DFT results

Q: What does Boltzmann equation in PET-MAD, on a structure that the potential relaxed and DFT didn't, with Al's mass set to 102.9 give for LaAlSe3 [Pnma] (temperature: 300, grain: 10, mass of: Al, mass: 102.9)?
A: The proportion of lattice thermal conductivity due to intermode tunnelling at 300 K (Boltzmann transport, ML interatomic potential, modified mass for one element) is 15.51 %, the four-phonon scattering fraction for heat-carrying phonons at 300 K (BTE, MLIP, one element's mass changed) is 6.4 %, the κ-weighted median phonon MFP at 300 K with mass substitution on one element (Boltzmann transport, ML force field) is 11.0 nm, the κL along a at 300 K (MLIP + BTE, one element's mass changed) is 1.32 W m⁻¹ K⁻¹, the κL along b at 300 K (BTE, MLIP, one element's mass modified) is 1.73 W m⁻¹ K⁻¹ and the lattice thermal conductivity along the c axis at 300 K (BTE, machine-learning potential) with the atomic mass of one element changed is 1.38 W m⁻¹ K⁻¹.